{"formula": "orthorhombic PbPd₆Bi", "sg": "No. 65", "case": "P4/mmm ordered phase", "xc": "hybrid DFT (HSE06)", "calculated energy band gap [eV]": 0.00}